BaAg₄F₁₂ (Im3̄m, #229) by DFT-r2SCAN => Drude plasma energy ħΩ_p 3.63 eV, rms electron group velocity at E_F 5.27 ×10⁵ m/s, product of resistivity and mean free path 20.4 ×10⁻¹⁶ Ω m²
Mg₄Sc₃S₈ (C2/m, #12) by DFT-r2SCAN => Drude plasma energy ħΩ_p 2.42 eV, rms electron group velocity at E_F 4.69 ×10⁵ m/s, product of resistivity and mean free path 40.7 ×10⁻¹⁶ Ω m², lowest plasma frequency ω_p 1.67 eV, highest plasma frequency ω_p in any direction 2.84 eV, electrical resistivity times electron mean free path (ρ·λ) for transport along the best axis 30.4 ×10⁻¹⁶ Ω m²